Simulation summary

film of Cmcm hafnium disilicide (010) on Pna2₁ cadmium diphosphide (100) by r²SCAN+rVV10 → minimum interfacial distance 2.73 Å